Calculated properties

According to r2SCAN meta-GGA, ZrAuIn [F-43m, no. 216] has a distance to the next valence band of 0.00 eV.
According to r2SCAN meta-GGA, a neutral Si vacancy in BaSi₇N₁₀ [Pc, no. 7] (site 2a at 0.42 0.03 0.34, Si-rich) has a change of net moment of 0.0 μB.
At the the free ion's multiplets level, Cs2KEuF6 [Fm-3m] shows a free f ion's effective moment at 300 K of 3.1 μB.
According to DD-r²SCANH with spin-orbit coupling, ordered Mg₀.₂₅Hg₀.₇₅S [P-43m, no. 215] has an excess of the least direct gap over the band gap by DD-r2SCANH of 0.00 eV.
According to r²SCAN+rVV10, C₁₁H₁₉NO [P2₁, no. 4] has an electrons per atom (filled shells, N 2p) of 4.1 and a band centre from the valence band top (filled shells, N 2p) of -4.57 eV.
At the r2SCAN meta-GGA level, RbPbNbO₄ [P2₁/m, no. 11] shows an electrons per atom (filled shells, Nb 4d) of 2.7, a band centre from the valence band top (filled shells, Nb 4d) of -2.67 eV, an electrons per atom (filled shells, O 2p) of 4.9 and a band centre from the valence band top (filled shells, O 2p) of -1.60 eV.
According to HSE06 with spin–orbit coupling, mobile holes (h⁺) in ThGeS [I4/mmm, no. 139] has a highest power factor over relaxation time (600 K) of 120 ×10¹⁰ W/(m K² s) and a highest power factor over relaxation time (900 K) of 120 ×10¹⁰ W/(m K² s).
According to r2SCAN meta-GGA, Cu₂InGaO₄ [P-3m1, no. 164] has a bulk modulus of 152 GPa.